Simulation summary

- orthorhombic InGaN2 [Pmc21]: HSE cell volume 106.2 Å³, number of formula units Z 2